Simulation summary

r2SCAN+rVV10 gives trigonal Sr₂MgCl₆ in P3̄ a unit cell volume (9 atoms) of 210.7 Å³.